Crystal  Space group  System  Theory  Direction-averaged lattice thermal conductivity at 300 K from the phonon BTE with a machine-learning interatomic potential [W m⁻¹ K⁻¹]  κ_ph at 300 K along the most thermally conductive direction, from the BTE using a machine learning potential (MLP) [W m⁻¹ K⁻¹]  Lowest principal lattice thermal conductivity (LTC) at 300 K from a phonon BTE calculation with a machine learning potential (MLP) [W m⁻¹ K⁻¹]  κ_L anisotropy (max/min) at 300 K from the phonon BTE with an ML potential  Tr(κ_L)/3 of the isotope-pure crystal at 300 K from the phonon Boltzmann equation with an ML interatomic potential [W m⁻¹ K⁻¹]  MLIP-BTE average phonon linewidth normalized by frequency at 300 K [%]
KAgAl₂O₄  P-3m1, trigonal  temperature: 300  Boltzmann equation in PET-MAD, on a structure that the potential relaxed and DFT didn't  21.18  26.47  10.61  2.49  21.78  1.23